Simulation summary

Calculations on HfTi2C3 (P-3m1) (at 5 GPa) with HSE yield an average volume per atom of 12.6 Å³ per atom.